{"compound": "Ag3In2Sn3", "space_group": "R-3m", "method": "r²SCAN", "crystal density [g/cm³]": 8.153}
{"compound": "monoclinic Ca8Pd2Sb", "space_group": "C2/m", "method": "r²SCAN", "N(EF) with SOC [per eV per atom]": 0.55}
{"compound": "wurtzite CuH", "method": "HSE06 with spin–orbit coupling", "intrinsic Seebeck coefficient at 900 K with DOS scattering [μV/K]": -483}
{"compound": "triclinic Ag3Zn4Al4(100) surface", "space_group": "P-1", "system": "t_film = 14.1 Å", "method": "r²SCAN", "surface formation energy [J/m²]": 1.05}